With DFT-r2SCAN, we obtain for Ca8Rh2Ag (Cm, no. 8) a resistivity times mean free path along worst axis of 36.9 ×10⁻¹⁶ Ω m². Calculations on TaZn3Ga3 (R-3m, no. 166) with DFT-r2SCAN yield a resistivity times mean free path along worst axis of 20.0 ×10⁻¹⁶ Ω m². With r2SCAN+rVV10, we obtain for LaIrSb (I41md, no. 109) a resistivity times mean free path along worst axis of 41.2 ×10⁻¹⁶ Ω m². Calculations on CuAu2ZnGa (P21/m, no. 11) with DFT-r2SCAN yield a resistivity times mean free path along worst axis of 15.6 ×10⁻¹⁶ Ω m². Calculations on CuMo6Te6 (C2, no. 5) with r2SCAN+rVV10 yield a resistivity times mean free path along worst axis of 99.3 ×10⁻¹⁶ Ω m². Calculations on KTl2RuBr8 (P2/m) with r2SCAN+rVV10 yield a resistivity times mean free path along worst axis of 66.7 ×10⁻¹⁶ Ω m². Calculations on SrCoRuP2 (I-4m2, no. 119) with DFT-r2SCAN yield a resistivity times mean free path along worst axis of 50.7 ×10⁻¹⁶ Ω m². Calculations on ordered Ti2Ge0.5Si0.5N (P-6m2, no. 187) with DFT-r2SCAN yield a resistivity times mean free path along worst axis of 26.4 ×10⁻¹⁶ Ω m². With DFT-r2SCAN, we obtain for Ni6Pt5Ge (Immm, no. 71) a resistivity times mean free path along worst axis of 12.0 ×10⁻¹⁶ Ω m² and a spin polarisation of current of 55 %. Calculations on Mg6PdBi3 (P21/m, no. 11) with r2SCAN+rVV10 yield a resistivity times mean free path along worst axis of 344 ×10⁻¹⁶ Ω m². With DFT-r2SCAN, we obtain for TaMoC (P4/nmm) a resistivity times mean free path along worst axis of 9.23 ×10⁻¹⁶ Ω m². With DFT-r2SCAN, we obtain for BaSr2Al5 (P63/mmc) a resistivity times mean free path along worst axis of 32.6 ×10⁻¹⁶ Ω m². Calculations on Hf2MoFe5B2 (P4/mbm, no. 127) with DFT-r2SCAN yield a resistivity times mean free path along worst axis of 71.6 ×10⁻¹⁶ Ω m². With DFT-r2SCAN, we obtain for SrSc5Al3 (P63/mcm, no. 193) a resistivity times mean free path along worst axis of 41.0 ×10⁻¹⁶ Ω m² and a spin polarisation of current of 13 %. With DFT-r2SCAN, we obtain for YRuIn (P-62m, no. 189) a resistivity times mean free path along worst axis of 18.7 ×10⁻¹⁶ Ω m². Calculations on Ca3Pd7P4 (C2/m, no. 12) with DFT-r2SCAN yield a resistivity times mean free path along worst axis of 38.8 ×10⁻¹⁶ Ω m². With DFT-r2SCAN, we obtain for WCr5 (Cmmm) a resistivity times mean free path along worst axis of 37.5 ×10⁻¹⁶ Ω m² and a spin polarisation of current of 12 %. With DFT-r2SCAN, we obtain for Zr2Ti2Co (C2/m, no. 12) a resistivity times mean free path along worst axis of 29.6 ×10⁻¹⁶ Ω m². Calculations on ZrTi2O (Cmmm) with DFT-r2SCAN yield a resistivity times mean free path along worst axis of 23.0 ×10⁻¹⁶ Ω m². Calculations on ZrFeBC (P4/nmm) with DFT-r2SCAN yield a resistivity times mean free path along worst axis of 44.9 ×10⁻¹⁶ Ω m². Calculations on LaVSn (P4/nmm) with DFT-r2SCAN yield a resistivity times mean free path along worst axis of 110 ×10⁻¹⁶ Ω m². With DFT-r2SCAN, we obtain for Y2Cu6Al (P-3m1, no. 164) a resistivity times mean free path along worst axis of 16.2 ×10⁻¹⁶ Ω m². With DFT-r2SCAN, we obtain for CaAu3In2 (P6/mmm, no. 191) a resistivity times mean free path along worst axis of 20.5 ×10⁻¹⁶ Ω m². With DFT-r2SCAN, we obtain for Y2Pd4Zn3 (Cmce, no. 64) a resistivity times mean free path along worst axis of 36.8 ×10⁻¹⁶ Ω m².